PET-OMat-S (machine-learned potential) gives tetragonal TiTa4Nb5 in P4/mmm, no. 123 a cell volume V (Z = 1) of 181.5 Å³.